First-principles data

compound  space group  system  functional  vacuum work function [eV]
Hf<sub>3</sub>CAs  Cmcm, #63  (0 1 0) facet  r²SCAN  4.41
ThAuSi  P-6m2, #187  (0001) facet, top layer a half layer of Th, then AuSi  r²SCAN  2.60
LaFe<sub>2</sub>Si<sub>2</sub>  I4/mmm, #139  (0 0 1) facet, top layer a half layer of La, then Si  r²SCAN  1.93
Sr<sub>3</sub>Pd<sub>4</sub>Bi<sub>4</sub>  Immm, #71  (1 0 7) facet, top layer Pd, then Pd and 2 Bi  r²SCAN+rVV10  3.87
CoNiGe  P-62m, #189  (10-10) facet, d<sub>slab</sub> = 17.1 Å  r²SCAN+rVV10  4.74
CaAuP  P6<sub>3</sub>/mmc, #194  (10-13) facet  PBEsol  2.84
Ca<sub>3</sub>Ni<sub>4</sub>Ga<sub>4</sub>  I-43m, #217  (1 0 0) facet, top layer 3 Ca, then 2 Ni  r²SCAN  2.96
Zr<sub>5</sub>Sn<sub>3</sub>S  P6<sub>3</sub>/mcm, #193  (0001) facet, top layer Zr<sub>3</sub>Sn<sub>3</sub>, then Zr<sub>2</sub>S  r²SCAN  3.91